First-principles data

## L12 Pt3Sn
r²SCAN results
dω/dP of the highest-frequency phonon: 2.2 cm-1/GPa
Grüneisen constant of the highest-frequency vibration: 2.92
lowest mode Grüneisen constant from 50 cm-1 upwards: 2.92
incompressibility: 221 GPa

## (12-31) trigonal TiNb2O6 surface [#150]
r²SCAN results
surface energy: 1.15 J/m^2

## monoclinic TlCeP2S6 [#14]
r2SCAN shifted to the HSE06 gap results
refractive index n_b at 589 nm: 2.21
principal refractive index at 589 nm (4° from a): 2.22
n(589 nm) nearly ⊥ ab: 2.30

## trigonal ordered Mg0.5Cd2.5PCl3 [#164]
r2SCAN+rVV10 results
average QTAIM atomic volume of Mg: 5.8 Å³
average QTAIM atomic volume of Cd: 21.0 Å³
average QTAIM atomic volume of P: 26.1 Å³
average QTAIM atomic volume of Cl: 29.8 Å³

## rhombohedral LaCrO3 [#167], biaxially strained by -1.5% in the (10-10) plane
PBEsol results
calculated bandgap energy: 1.33 eV
experiment: unstrained LaCrO3 (Pnma): band gap = 3.21 eV (powder)

## monoclinic Tl2HgO2 [#14]
r2SCAN+rVV10 results
energy above the ground-state hull: 30 meV/atom
cohesive energy: 2.84 eV/atom
density ρ: 10.09 g/cc
formation energy with SOC: -0.568 eV/atom

## AgPt(SO4)2 [C2/m]
r²SCAN results
energy above the ground-state hull: 22 meV/atom
cohesive energy: 4.10 eV/atom
density ρ: 5.21 g/cc
formation energy with SOC: -1.002 eV/atom

## tetragonal Sr2MgIn3Al4 [#115]
r²SCAN results
free-carrier plasma energy without interband screening: 3.82 eV
minimum unscreened ħω_p over polarizations: 1.69 eV
position of the lowest plasmon resonance: 11.79 eV
solar-weighted absorptance of an optically thick sample: 41 %
T_vis of a 10 nm film: 15 %
hyperbolic window width: 0.08 eV

## chernovite-(Y) (YAsO4), arsenic-on-yttrium antisite defect (As_Y), under the most favorable growth conditions for the defect
r2SCAN with HSE06 band edges results
remark: further charges may be stable
formation energy with the Fermi level at midgap: 1.50 eV

## (010) monoclinic SrMn(SeO3)2 surface [#14], top layer O, then half a plane of Se, O and SrO
r2SCAN+U results
surface relaxation Δz of the outer O atoms (relative to the slab center, outward positive): -0.33 angstrom

## CaMg2AsP [P3m1], at 600 K
r²SCAN results
κ_L,a: 3.1 W/m·K
b-axis lattice thermal conductivity: 3.1 W/m·K
c-axis lattice thermal conductivity: 2.2 W/m·K

## SrFI on BiClTe
HSE06 with r2SCAN's spin-orbit shift results
calculated band gap of BiClTe: 1.54 eV
calculated band gap of SrFI: 5.42 eV